First-principles data

When a missing In atom (v(In)) in Al2InSb3 (space group No. 9) (at the defect's most favorable μ limit) is calculated with r2SCAN+rVV10 with HSE06 band edges, the E_f(q = +1, EF = E_VBM) is 2.10 eV, the E_f(q = 0, EF = E_VBM) is 2.73 eV, the E_f(q = -2, EF = E_VBM) is 3.60 eV and the E_f(q = -3, EF = E_VBM) is 4.40 eV.